First-principles data

formula	theory	hole mass along the b-axis [mₑ]	hole effective mass perpendicular to the bc plane [mₑ]	hole mass parallel to the c-axis [mₑ]
pavonite (Bi₃AgS₅)	r2SCAN	0.50	0.72	3.0